Computed values

According to r2SCAN+rVV10, CsAgSnBr4 (cesium silver tin bromide) in #11 has an energy above hull (E_hull) of 59 meV atom⁻¹, a cohesive energy of 2.96 eV per atom, a density ρ of 4.77 g cm⁻³ and a heat of formation with spin-orbit effects included of -1.051 eV per atom.
According to HSE06 hybrid DFT, Pb replacing Bi (Pb_Bi) in Bi10O24Se3 in #5 (on the 4c site with fractional coordinates (0.24, 0.5, 0.82)) (remark: further charges may be stable) has a (1-/2+) CTL above the VBM of 1.03 eV and a (1-/2+) CTL below the CBM of 2.88 eV.
According to r2SCAN meta-GGA, the Ni-Co-Al compound Ni2CoAl in #139 (remark: metallic, and in good metals electrons carry most of the heat) has a B/G of 2.31, a longitudinal elastic wave velocity (vl) of 6.31 km/s, a transverse sound velocity of 3.30 km/s, an average sound velocity of 3.70 km/s, a Debye temperature of 492 K and a κph,min of 1.4 W/m·K.
According to HSE06 hybrid DFT, C16H17F3N2O2 in #2 has a calculated Eg^dir of 3.38 eV and a calculated energy gap including spin-orbit interaction of 3.36 eV.
According to DFT (PBEsol), the (010) surface plane of Ni-Al compound Ni7Al3 in #12 (film thickness 7.3 Å) has an average DOS within approximately ±0.2 eV of the Fermi level of 0.850 states/eV per atom.
At the r2SCAN meta-GGA level, the Sr-Ni-In compound SrNiIn4 in #63 shows an average atomic basin volume of strontium from Bader analysis of 19.6 Å^3, an average atomic basin volume of nickel from Bader analysis of 17.3 Å^3 and an average atomic basin volume of indium from Bader analysis of 26.0 Å^3.
According to SCAN, the Ni-Ag-Al compound Ni4AgAl5 in #123 (remark: doubtful) has an average DOS within approximately ±0.2 eV of the Fermi level of 0.353 states/eV per atom.
At the r2SCAN+rVV10 level, Zr7Cs2CI18 in #148 shows an electron effective mass m* of 4.10 m_0.
According to r2SCAN+rVV10, the 119Sn Mössbauer resonance in AgSn2As3 (silver tin arsenide) in #9 has an average Mössbauer isomer shift (IS) referenced to CaSnO3 or SnO2 of 1.93 mm/s.
At the r2SCAN+rVV10 level, δ-NbN(100) grown on rhombohedral RbSmSe2(10-14) shows a closest atomic contact across the interface of 2.41 Å and an interface dipole potential of 0.0906 eV.
At the DFT (PBEsol) level, K2ZrTiO6 in Cm shows a calculated band gap of 2.2 eV.
According to r2SCAN+rVV10, FrCuPuS3 in Cmcm has a band center ε_3p − E_VBM of occupied S states of -2.80 eV.
At the r2SCAN meta-GGA level, TiTaPdAu in P4mm shows an interband ε2 at 3 eV of 16 and an interband ε2 at 5 eV of 9.6.
According to the bands' velocities (r2SCAN, with PBEsol's spin-orbit correction), YHfPt6 in P4/mmm has a plasma frequency (r2SCAN, with any SOC correction) of 3.48 eV.
At the PET-OMAD-S (machine-learned potential) level, SnMg4Se2Te3 in #160 shows a mean atomic volume of 24 Å³ per atom.
At the r2SCAN+rVV10 level, α2-Ti3Al(10-10) grown on rhombohedral RbNdSe2(0001) shows a closest atomic contact across the interface of 3.51 Å and an interface dipole potential of 2.06 eV.
According to r2SCAN+SOC, p-type conduction in luzonite-type In0.75Ga0.25As in #215 (remark: The undoped crystal's own electrons and holes change the coefficient by 10 μV/K or more up to 10¹⁸ per cm³ at 300 K, up to 10¹⁹ at 600 K and up to 10¹⁹ at 900 K, and the second set's often at heavier doping and lower temperature too. Those values, of which some even have their sign reversed, hang on the gap, and on giving electrons and holes the same relaxation time. r2SCAN usually makes a gap too narrow. HSE06 gives these bands a gap of 0.48 eV) has a thermoelectric power at 300 K and a carrier density of 1e+18 cm⁻³ of 433 μV K⁻¹, a thermoelectric power at 300 K and a carrier density of 1e+19 cm⁻³ of 264 μV K⁻¹, a thermoelectric power at 300 K and a carrier density of 1e+20 cm⁻³ of 109 μV K⁻¹ and a thermoelectric power at 300 K and a carrier density of 1e+21 cm⁻³ of 42 μV K⁻¹.
According to r2SCAN meta-GGA, the Mg-Pt-Au compound Mg5PtAu2 in #55 has a Fermi-level DOS projected onto Pt 5d orbitals (per eV per Pt atom) of 0.20 and a Fermi-level DOS projected onto Au 5d orbitals (per eV per Au atom) of 0.044.
According to r2SCAN meta-GGA, Ca2Ni6P5 (calcium nickel phosphide) in #139 has a modulus of elasticity in shear of 78.4 GPa, an E-modulus of 198 GPa, a Poisson ratio (ν) of 0.26, a density ρ of 5.56 g cm⁻³, an incompressibility K of 138 GPa and a Ranganathan–Ostoja-Starzewski anisotropy index of 0.18.
According to DFT (PBEsol), L10 CdPd has a resistivity of a square wire of width 8 nm at 300 K of 13.1 uOhm cm.
According to MS0, a neutral native Sb interstitial (Sb_i) in Ba5Sb3 (barium antimonide) in #193 (Sb-rich environment, 32 atoms per supercell) (remark: doubtful: it includes the strain energy of another functional's geometry) has a formation enthalpy of -1.5 eV.
At the DFT-LDA level, AuNbS3 (gold niobium sulfide) in #11 shows an average DOS within approximately ±0.2 eV of the Fermi level of 0.079 states/eV per atom.
At the r2SCAN meta-GGA level, Sc6Ge2AsS3 in #12 shows a 3d orbital population per Sc atom (occupied states) of 1.8, an occupied Sc 3d band center relative to the Fermi level of -2.92 eV, a 4s orbital population per Ge atom (occupied states) of 1.4, an occupied Ge 4s band center relative to the Fermi level of -8.53 eV, a 4p orbital population per Ge atom (occupied states) of 3.4 and an occupied Ge 4p band center relative to the Fermi level of -2.00 eV.
According to r2SCAN+rVV10, BaAu2Ge (barium gold germanide) in #122 has a magnetic moment per atom of 0.0 μB/atom.
According to r2SCAN+rVV10 with HSE06 band edges, K replacing Ba (K_Ba) in Ba6Te3SeS2 in #12 (on the 8j site with fractional coordinates 0.25, 0.33, 0.73) (remark: further charges may be stable) has a (1-/0) CTL above the VBM of 0.42 eV and a (1-/0) CTL below the CBM of 1.93 eV.
At the HSE06+D3(BJ) level, Br replacing S (Br_S) in Sb2SSeI2 in #6 (substituted fraction x = 1/4) shows a calculated width of the largest electronic gap close to EF of 1.324 eV and a calculated HOMO-LUMO gap of 0.000 eV.
According to r2SCAN meta-GGA, Cs2PbPuO6 in C2/m has a Pu spin moment magnitude (with SOC) of 1.08 μ_B.
According to r2SCAN meta-GGA, the (110) surface plane of columbite Nb2CaO6 (outermost layer O, subsurface O and Nb) has a calculated forbidden gap width at the crystal surface of 3.82 eV.
According to HSE03, Bi replacing Si (Bi_Si) in Ca5AuSi2 (calcium gold silicide) in #69 (substituted fraction x = 1/8) (remark: doubtful: the average over energy may be far from the value at the Fermi level itself, and can even change the other way) has an average DOS within approximately ±0.4 eV of the Fermi level of 0.454 states/eV per atom.
At the r2SCAN meta-GGA level, ZrLi2TeO6 in #146 (temp. 600 K) shows a frequency below which phonons contribute 50% of κL in 100 nm grains of 97 cm-1 and a frequency below which phonons contribute 90% of κL in 100 nm grains of 299 cm-1.
At the r2SCAN meta-GGA level, PtGaTaO6 (platinum gallium tantalum oxide) in #102 shows an electron effective mass m* of 0.63 m_0.
At the DFT (PBEsol) level, SbAs5 in #8 shows a heat of formation of 0.0 eV per atom.